DFT results

r2SCAN gives Hf3ZrB4 (Pmm2) a net moment of 0.00 μB/formula unit.